Simulation summary

Within r²SCAN+rVV10, cubic lutetium oxide chloride (P213) is found to have a volume of the unit cell (12 atoms) of 202.3 Å³.
rhombohedral CoLa2Ba2Te2O12 (R-3) was studied in r²SCAN+rVV10, where its volume of the unit cell (hexagonal axes, 57 atoms) equals 772.0 Å³.
Within PET-OMat-S (machine-learned potential), monoclinic SnPb2S2Te (C2) is found to have a volume of the unit cell (12 atoms) of 351.8 Å³.
Within HSE06, K2SrLa3Ca6 (I4mm) is found to have a volume of the unit cell (24 atoms) of 1157 Å³ and a volume per atom of 48.22 Å³.
triclinic Ru2Sr3O9 (P-1) was studied in r2SCAN, where its volume of the unit cell (Z = 4) equals 779.0 Å³.
Within PBE, rhombohedral AlIn3O6 (R3) is found to have a volume of the unit cell (hexagonal axes) of 359.1 Å³ and a number of atoms in the cell of 30.
tetragonal PdScSb2 (P4/nmm) was studied in PBEsol, where its volume of the unit cell (8 atoms) equals 166.6 Å³ and its volume per atom equals 20.82 Å³.
Within MACE-MPA-0 (machine-learned potential), Sr2TiNbO6 (P4/mmm) is found to have a volume of the unit cell of 129.7 Å³ and a number of atoms in the cell of 10.
Within PBEsol, fcc actinium is found to have a volume of the unit cell of 169.0 Å³, a number of atoms in the cell of 4 and a volume per atom of 42.26 Å³.
Within r2SCAN, monoclinic ZrAs2O5 (C2/c) is found to have a volume of the unit cell (32 atoms) of 466.6 Å³.
monoclinic Sn5Si3Ge2 (Cm) was studied in r2SCAN, where its volume of the unit cell (20 atoms) equals 553.4 Å³.
Within PBE, rhombohedral Ge5Si9 (R3m) is found to have a volume of the unit cell (hexagonal axes) of 903.9 Å³, a number of formula units Z of 3 and a volume per atom of 21.52 Å³.
Within PBE, Ag2CuSn (Pm) is found to have a volume of the unit cell of 143.3 Å³ and a number of atoms in the cell of 8.
rhombohedral CsSbO3 (R-3) was studied in r2SCAN, where its volume of the unit cell (hexagonal axes) equals 600.6 Å³ and its number of formula units Z equals 6.
trigonal Zn3CdS2Se2 (P3m1) was studied in PBE, where its volume of the unit cell (8 atoms) equals 186.2 Å³ and its volume per atom equals 23.28 Å³.
Within PBEsol, hexagonal ScRbO2 (P63/mmc) is found to have a volume of the unit cell (8 atoms) of 114.6 Å³ and a volume per atom of 14.32 Å³.